{"compound": "tetragonal Ba2Ag2NiO2Se2", "space_group": "#139", "method": "DFT (r2SCAN)", "unit cell volume (Z = 2) [Å³]": 356.0}